Simulation summary

r²SCAN gives Mn3FeS4 (space group #31) a unit cell volume (Z = 2) of 333.3 Å³.
r2SCAN+rVV10 gives potassium aurate(III) (space group #71) a unit cell volume of 289.1 Å³, a number of atoms in the cell of 16 and a volume per atom of 18.07 Å³.
MACE-MPA-0 (machine-learned potential) gives bismuth iron oxide (space group #160) a cell volume (hexagonal axes) of 205.5 Å³ and a number of atoms in the cell of 15.
HSE06+D3 predicts that LuCo3 (space group #166) has a unit cell volume (hexagonal axes, Z = 9) of 519.8 Å³.
mBEEF gives tungsten monocarbide (space group #194) a cell volume (Z = 4) of 82.09 Å³.
r²SCAN predicts that Hf2C (space group #136) has a unit cell volume of 97.98 Å³ and a number of atoms in the cell of 6.
PBE predicts that ZnZr2NiIn (space group Cmmm) has a conventional cell volume (20 atoms) of 368.9 Å³.
r2SCAN+rVV10 gives Cs3TbTm2Te6 (space group #12) a volume of the conventional unit cell (Z = 2) of 916.3 Å³.